compound & space group & functional & result \\
\hline
Sc$_3$GaO$_6$ & #164 & hybrid DFT (HSE06) & unit cell volume 118.7 Å³; number of atoms in the cell 10 \\
MgV$_5$O$_{12}$ & #5 & hybrid DFT (HSE06) & volume of the conventional unit cell 488.5 Å³; number of atoms in the cell 36; volume per atom 13.57 Å³ \\
SrZrO$_2$Se & #99 & rSCAN & unit cell volume (Z = 1) 97.53 Å³ \\
FeSbTe & #14 & DFT (r2SCAN) & unit-cell volume (12 atoms) 246.0 Å³; volume per atom 20.50 Å³ \\
Co2NiGa3 & P4/mmm & DFT (PBEsol) & cell volume (Z = 1) 69.62 Å³ \\
hcp Co & P63/mmc & MEAM (force field) & cell volume V (2 atoms) 22.10 Å³ \\
Zr2BCl2 & P-3m1 & r2SCAN+rVV10 & volume of the conventional unit cell 96.25 Å³; number of formula units Z 1 \\
Ba(BrO$_3$)Br & #36 & DFT (r2SCAN) & cell volume (24 atoms) 558.5 Å³ \\